First-principles data

crystal  symmetry  system  theory  result
S5SeSn3  P3m1  +1.5% equibiaxial strain in (0001), other strain components zero  rVV10  lowest optical-branch frequency at the BZ center (negative for an imaginary mode) 22.04 cm⁻¹
B2 cobalt monoaluminide  Pm-3m  shear strain of +1.2% between the [110] and [001] directions  HISS  lowest optical-branch frequency at the BZ center (negative for an imaginary mode) 343.8 cm⁻¹
AsBiSb2Sc4  P2/m  (001) biaxial strain, ε = -3.6%  r²SCAN  lowest optical-branch frequency at the BZ center (negative for an imaginary mode) 69.71 cm⁻¹
Hf5Pt3  P-4m2  +2% strain applied along the [001] axis  r²SCAN  lowest optical-branch frequency at the BZ center (negative for an imaginary mode) 59.06 cm⁻¹
HfRuTi2  P4/mmm  -  PET-OMat-S (machine-learned potential)  lowest optical-branch frequency at the BZ center (negative for an imaginary mode) 118.1 cm⁻¹
Al2BN3  Cc  +2% equibiaxial strain in (100), other strain components zero  r²SCAN  lowest optical-branch frequency at the BZ center (negative for an imaginary mode) 257.8 cm⁻¹; mean electronic dielectric constant ε_∞ 4.543; zero-frequency electronic refractive index (directional average) 2.131
Ba2GaNbO6  Fm-3m  -  MACE-MPA-0+D3(BJ) (machine-learned potential)  lowest optical-branch frequency at the BZ center (negative for an imaginary mode) 127.0 cm⁻¹
Ba3Bi2  P-3m1  -  r²SCAN  lowest optical-branch frequency at the BZ center (negative for an imaginary mode) 49.51 cm⁻¹